DFT (r2SCAN) gives rhombohedral Zn3Pd2Ni2 (R-3m) a formation energy per atom of -0.31 eV atom⁻¹.
DFT (PBEsol) predicts that LiCa4Al3N6 (Im-3m) has a formation energy per atom of -0.48 eV atom⁻¹.
DFT (r2SCAN) gives trigonal RhRb2F6 (P-3m1) (remark: elastically unstable) an elastic modulus c11 of 36.3 GPa, an elastic modulus c12 of 45.8 GPa, an elastic modulus c13 of 17.7 GPa, an elastic modulus c33 of 41.9 GPa, an elastic modulus c44 of 13.9 GPa and an elastic modulus c14 of -1.6 GPa.
r2SCAN+rVV10 gives triclinic C8H10BLiO10 (P-1) an energy above the convex hull of 208 meV/atom, a cohesive energy of 4.94 eV atom⁻¹ and a density ρ of 1.64 g/cm^3.
DFT (PBEsol) gives rhombohedral lithium hexafluoroantimonate (R-3) an atomic volume of 13.7 Å3/atom.
DFT (r2SCAN) gives orthorhombic Mn4ZrGe6 (Fmm2) a bulk elastic modulus of 97 GPa.
DFT (r2SCAN) gives monoclinic SnSrSiO5 (C2/c) (at 300 K) a median mean free path of heat-carrying phonons of 7.0 nm, a κ-weighted median phonon speed of 2.8 km s⁻¹ and a median lifetime of heat-carrying phonons of 2.6 ps.
r2SCAN+rVV10 predicts that Pnma GeSe(100) on Fm-3m BaF2(111) has a work of interfacial separation of 0.34 J/m2, a smallest cross-interface atomic separation of 2.61 angstrom and an interfacial dipole of 0.45 eV.
hybrid DFT (HSE06) predicts that monoclinic Y15GdO24 (C2) has a computed direct band gap of 5.62 eV.
hybrid DFT (HSE06) predicts that a Sr_{K} center in orthorhombic AgK2Sb (Cmcm) has a charge-state transition level (+1/0) referenced to the VBM of 1.64 eV and a charge-state transition level (+1/0) under the CBM of 0.05 eV.
r2SCAN + spin-orbit coupling predicts that tetragonal Ni2MnMg (P4/mmm) has an orbital contribution to the Ni magnetic moment with spins oriented along the c axis of 0.041 μ_B and a Ni orbital magnetic moment (spin quantization axis along a) of 0.039 μ_B.
Meep, on r2SCAN gives hexagonal Ir3ThB2 (P6/mmm) a photomask dense-line image contrast of 97.8 % and a mask ΔBF between two pitches of 5.7 nm.
rVV10 predicts that cubic TaTi2Ge (Fm-3m) has an electronic density of states near the Fermi level (within about 0.2 eV) of 0.750 states/eV per atom and a ⟨vF⟩ of 3.349 10⁵ m/s.
r2SCAN+rVV10 predicts that rhombohedral HgNa4P2 (R-3m) has an energy above the convex hull of 0.0 meV/atom, a cohesive energy of 2.22 eV atom⁻¹, a density ρ of 3.27 g/cm^3 and a formation enthalpy with spin-orbit coupling of -0.462 eV atom⁻¹.
r2SCAN+U+rVV10 gives monoclinic CrTl2RbCl6 (P21/c) an atomic volume of 28.4 Å3/atom.
DFT (r2SCAN) gives chalcopyrite copper gallium telluride (I-42d) a lowest optical-branch frequency at the BZ center (negative for an imaginary mode) of 59.70 cm-1.
DFT (r2SCAN) gives orthorhombic AlZnON(120) surface (Pca21) (outermost layer Zn0.5O0.5 (out of AlZnON), subsurface Zn0.5AlO0.5N (out of AlZnON) and AlZnON, from the bulk band edges) a surface EA of 3.53 eV.
DFT (r2SCAN) gives monoclinic Nb2P4O15 (P21) (remark: signs depend on the cell's orientation) a piezoelectric constant e14 of 0.02 C m⁻², a piezoelectric constant e16 of -0.01 C m⁻², a piezoelectric constant e21 of 0.01 C m⁻², a piezoelectric constant e22 of 0.08 C m⁻², a piezoelectric constant e23 of 0.03 C m⁻² and a piezoelectric constant e25 of -0.01 C m⁻².
DFT (r2SCAN) predicts that TlMnVS3 (Cmcm) has a shortest Mn–S bond length of 2.28 angstrom, a shortest V–S bond length of 2.51 angstrom and a shortest Tl–S bond length of 3.24 angstrom.
rVV10 gives orthorhombic C2H3P (Cmc21) (at 1.5 GPa) an atomic volume of 11.4 Å3/atom.
r2SCAN+U gives MgCrF5 (P212121) a formation energy per atom of -3.35 eV atom⁻¹.
DFT (r2SCAN) gives orthorhombic In3Ir5 (Cmmm) an intraband plasma frequency of 3.75 eV, a square root of the mean-square Fermi velocity of 3.69 ×10⁵ m/s, an electrical resistivity times electron MFP of 13.9 ×10⁻¹⁶ Ω m², a plasma frequency along the direction where it is lowest of 2.88 eV, a max. plasma freq. of 4.33 eV and an electrical resistivity times electron mean free path (ρ·λ) for transport along the best axis of 10.5 ×10⁻¹⁶ Ω m².
DFT (r2SCAN) gives Ni5Ir2Zn (P4/mmm) a formation energy per atom of -0.01 eV atom⁻¹.
DFT (r2SCAN) predicts that rhombohedral TiZnY2O6 (R3) has a computed direct band gap of 3.94 eV.